r²SCAN run on SrMgSbAs (P4/nmm) finished: conventional cell volume (Z = 2) = 218.5 Å³
r²SCAN run on spinel MgAl2S4 finished: conventional cell volume (56 atoms) = 1056 Å³
r²SCAN run on ordered Cd0.5Zn0.5GeBi2 (I-4) finished: conventional cell volume = 531.4 Å³, number of atoms in the cell = 16
HSE run on LiClO4 (P-43m) finished: conventional cell volume (6 atoms) = 69.18 Å³, volume per atom = 11.53 Å³
r²SCAN run on ScMn4P2 (P42/mnm) finished: conventional cell volume = 189.4 Å³, number of atoms in the cell = 14, volume per atom = 13.53 Å³
SevenNet-l3i5 (machine-learned potential) run on La2CuGe (Fm-3m) finished: conventional cell volume (16 atoms) = 407.4 Å³
GGA-PBE run on tetragonal Mn2As finished: conventional cell volume = 82.74 Å³, number of formula units Z = 2
PET-OMat-S (machine-learned potential) run on Ni2Co7 (Immm) finished: conventional cell volume (18 atoms) = 194.9 Å³